Simulation summary

[HSE06] VMoTa2C4 [Pmm2, No. 25] (remark: doubtful: it includes the strain energy of another functional's geometry): ΔEf = -0.17 eV/atom
[r²SCAN] Al2Ag3La3 [P4/mmm, No. 123]: ΔEf = -0.25 eV/atom
[LDA] AuSrSi [Pmma, No. 51] (remark: doubtful: it includes the strain energy of another functional's geometry): ΔEf = -0.61 eV/atom
[PBEsol] YAgSeTe [R-3m]: ΔEf = -1.05 eV/atom
[PBEsol+SOC] MgPb3S3Se [Cm] (remark: doubtful: it includes the strain energy of another functional's geometry): ΔEf = -0.68 eV/atom
[PBE0] MnCu6La4S10 [P-1, No. 2]: ΔEf = -1.46 eV/atom
[PBE+D3] YB4 [P4/mbm, No. 127]: ΔEf = -0.64 eV/atom; vs experiment: formation enthalpy = -261.7 kJ/mol (UB4 type, 298 K, reaction calorimetry with Pt)
[r2SCAN+rVV10] Ag2SnCl6 [P-31m]: ΔEf = -0.96 eV/atom
[r²SCAN] Y10Ge3Te3 [P-62m, No. 189]: ΔEf = -1.00 eV/atom
[r2SCAN+rVV10] Al2La2SrO7 [Cmmm, No. 65]: ΔEf = -3.59 eV/atom
[HSE06] H-phase AlTi2N: ΔEf = -1.25 eV/atom
[r²SCAN] Al5CuPtSr [Imm2, No. 44]: ΔEf = -0.60 eV/atom
[PBEsol] Li5NBr2 [Immm, No. 71]: ΔEf = -1.07 eV/atom
[r²SCAN] HgGeBi2 [I-42d, No. 122]: ΔEf = 0.19 eV/atom
[r2SCAN+rVV10] MgCsAsS3 [P21/m, No. 11]: ΔEf = -0.99 eV/atom
[WC] Rb3CsS2 [P-4m2, No. 115]: ΔEf = -1.05 eV/atom
[r²SCAN] RhPtZn [Cm]: ΔEf = -0.34 eV/atom
[r²SCAN] monoclinic Lu2O3 [C2/m]: ΔEf = -3.82 eV/atom; vs experiment: Lu2O3 (cubic, Ia-3): formation enthalpy = -1878.2 kJ/mol (298 K)
[r²SCAN] CuPdBa2N [P4/mmm, No. 123]: ΔEf = -0.44 eV/atom
[r2SCAN+U] CeO2H2F [P21/m, No. 11]: ΔEf = -2.66 eV/atom
[r²SCAN] Al8BC5 [R-3m, No. 166]: ΔEf = -0.15 eV/atom
[revTPSS] β-MnB: ΔEf = -0.58 eV/atom; vs experiment: formation enthalpy = -75.3 kJ/mol (298 K)
[r²SCAN] Sr2RhPd3As4 [P-4m2]: ΔEf = -0.81 eV/atom
[r2SCAN+rVV10] V2MoS6 [C2/m]: ΔEf = -0.93 eV/atom
[r²SCAN] TiCuSi2 [P4/nmm]: ΔEf = -0.44 eV/atom
[PBEsol] Bi2Mg [C2/m, No. 12]: ΔEf = -0.08 eV/atom
[r²SCAN] LaRhHg [Cmcm]: ΔEf = -0.69 eV/atom
[rev-vdW-DF2] 3R-CuLaO2: ΔEf = -2.44 eV/atom
[r²SCAN] Fr2NaScF6 [Fm-3m]: ΔEf = -3.53 eV/atom
[r²SCAN] Pd3PtAs2 [Cmc21]: ΔEf = -0.36 eV/atom
[PBEsol] ZnAg2GeSe4 [I-42m, No. 121]: ΔEf = -0.26 eV/atom
[r²SCAN] BiB3O6 [P21, No. 4]: ΔEf = -2.29 eV/atom